Calculated properties

CrSiAsO (Pmc21, #26), at 600 K | DFT-r2SCAN | phonon frequency at 50% of cumulative κ_lat (grain size 100 nm): 68 cm⁻¹ | phonon frequency at 90% of cumulative κ_lat (grain size 100 nm): 199 cm⁻¹
Sn4Sr4O11 (P1, #1) | DFT-r2SCAN | frequency of the most intense IR-active phonon: 594 cm⁻¹ | IR intensity of the most intense mode: 1968 km/mol | total IR intensity: 15826 km/mol | max. polar LO freq.: 738 cm⁻¹
HfO2 (Pbca), electrons | r2SCAN + spin-orbit coupling | 900 K Seebeck coefficient when doped to 1e+18 carriers per cubic centimeter: -720 uV/K | 900 K Seebeck coefficient when doped to 1e+19 carriers per cubic centimeter: -522 uV/K | 900 K Seebeck coefficient when doped to 1e+20 carriers per cubic centimeter: -326 uV/K | 900 K Seebeck coefficient when doped to 1e+21 carriers per cubic centimeter: -150 uV/K
aluminum fluoride (AlF3) (Pm-3m, #221), (100) slab, top layer a half-occupied layer of F, then AlF2, from the bulk band edges | DFT-HSE06 | surface electron affinity χ: 3.16 eV